Simulation summary

crystal	symmetry	method	remark	highest Γ-point phonon frequency [1/cm]
TiW	Amm2	r2SCAN	without LO-TO splitting	290
Sc₃In₃SnSe₈	R3̄m	MACE-MPA-0 (machine-learned potential)	without LO-TO splitting	241